Computed values

crystal; symmetry; system; theory; remark; result
AlN; -; vacancy-assisted diffusion of substitutional Sc on Al sites, -3 charge state; hybrid DFT (HSE06); -; "migration energy in the (0 0 1) plane 2.50 eV; peak energy of the highest guest-atom jump 1.36 eV"
RbF; -; Rb vacancy (V_Rb) diffusion, rock-salt, -1 charge state; CCSD(T) embedded in RPA+; -; migration energy for a single jump over the shortest distance (3.99 Å) 0.74 eV
In2O3; -; interstitial vanadium diffusion, bixbyite, +3 charge state, unpaired electrons: 2; RPA+ on r²SCAN's orbitals; this method missed its lab check; 3D migration barrier 1.69 eV
Si; -; interstitial Zr (Zr_i) diffusion, neutral, unpaired electrons: 2; CCSD(T) embedded in RPA+; "At the lowest form or the saddle a carrier is only weakly bound, and spreads over much of the supercell; HSE06's own value at that k-point differs by 0.33 eV from that with the cell's usual sampling, so the defect's levels disperse or its state differs; The program warned of gap_may_close"; 3D migration barrier 2.65 eV
SiC; -; interstitial Mg (Mg_i) diffusion, 4H, +2 charge state; hybrid DFT (HSE06); this method missed its lab check; diffusion barrier in the (0 0 1) plane 2.52 eV
Al2O3; -; Cr migration by the interstitial mechanism, corundum, charge +3, unpaired electrons: 3; hybrid DFT (HSE06); "1 of the search's elastic bands or relaxations gave no result, which could hide a lower path; this method missed its lab check"; migration barrier along [0 0 1] 3.34 eV
Si2N2O; Cmc21; Pd migration by the interstitial mechanism, orthorhombic, charge +1, unpaired electrons: 1; DFT (r2SCAN); -; migration barrier along [0 0 1] 0.32 eV
GaInAs2; -; interstitial F (F_i) diffusion, ordered zinc-blende, -1 charge state; DFT (r2SCAN); "The lowest form's or the saddle's largest moves, in the smaller cell and then in HSE06, add up to over 0.8 Å, so HSE06's value is less sure; not checked against measurements"; diffusion barrier in the (0 0 1) plane 0.67 eV